Computed values

With DFT (r2SCAN), we obtain for Ti4VIr5 in Pmmm an energy above hull of 46 meV/atom, a cohesive energy of 6.76 eV/atom, a states at Fermi level of 0.56 per eV per atom, an unenhanced Sommerfeld coefficient of 13.1 mJ/(mol K²), a density of 13.68 g/cm³ and a formation energy with spin-orbit coupling of -0.856 eV/atom.
Calculations on SnZnIr₂ in I4/mmm, No. 139 with DFT (r2SCAN) yield an energy above hull of 61 meV/atom, a cohesive energy of 4.93 eV/atom, a states at Fermi level of 0.25 per eV per atom, an unenhanced Sommerfeld coefficient of 2.36 mJ/(mol K²), a density of 15.46 g/cm³ and a formation energy with spin-orbit coupling of -0.156 eV/atom.
With r2SCAN+rVV10, we obtain for GeVTe₃ in R3̄, No. 148 an energy above hull of 44 meV/atom, a cohesive energy of 3.61 eV/atom, a states at Fermi level of 0.09 per eV per atom, an unenhanced Sommerfeld coefficient of 1.10 mJ/(mol K²), a density of 5.97 g/cm³ and a formation energy with spin-orbit coupling of -0.306 eV/atom.
With DFT (r2SCAN), we obtain for Au₆AgY in C2/m, No. 12 an energy above hull of 29 meV/atom, a cohesive energy of 3.82 eV/atom, a states at Fermi level of 0.34 per eV per atom, an unenhanced Sommerfeld coefficient of 6.40 mJ/(mol K²), a density of 15.34 g/cm³ and a formation energy with spin-orbit coupling of -0.381 eV/atom.
Calculations on Sn₂Ir₃Sc₂ in R3m, No. 160 with DFT (r2SCAN) yield an energy above hull of 0.0 meV/atom, a cohesive energy of 5.98 eV/atom, a states at Fermi level of 0.32 per eV per atom, an unenhanced Sommerfeld coefficient of 5.32 mJ/(mol K²), a density of 11.68 g/cm³ and a formation energy with spin-orbit coupling of -0.820 eV/atom.
With DFT (r2SCAN), we obtain for Pt₂LaSr₃ in C2/m, No. 12 an energy above hull of 29 meV/atom, a cohesive energy of 4.22 eV/atom, a states at Fermi level of 0.56 per eV per atom, an unenhanced Sommerfeld coefficient of 7.86 mJ/(mol K²), a density of 6.06 g/cm³ and a formation energy with spin-orbit coupling of -0.742 eV/atom.
With DFT (r2SCAN), we obtain for Ga₂PtPdCa in I4̄m2, No. 119 an energy above hull of 57 meV/atom, a cohesive energy of 4.34 eV/atom, a states at Fermi level of 0.47 per eV per atom, an unenhanced Sommerfeld coefficient of 5.55 mJ/(mol K²), a density of 8.59 g/cm³ and a formation energy with spin-orbit coupling of -0.818 eV/atom.
Calculations on CrCsH₃ in P6₃/mmc, No. 194 with DFT (r2SCAN) yield an energy above hull of 18 meV/atom, a cohesive energy of 2.41 eV/atom, a states at Fermi level of 0.07 per eV per atom, an unenhanced Sommerfeld coefficient of 0.85 mJ/(mol K²) and a density of 3.39 g/cm³.